r2SCAN+rVV10 gives C8H8ClNO6 [P-1] a n(C 2p) per atom summed over filled states of 2.7, a C 2p-band center vs. VBM (occupied states) of -4.62 eV, a n(H 1s) per atom summed over filled states of 0.6, a H 1s-band center vs. VBM (occupied states) of -5.84 eV, a n(O 2p) per atom summed over filled states of 4.7 and an O 2p-band center vs. VBM (occupied states) of -3.02 eV.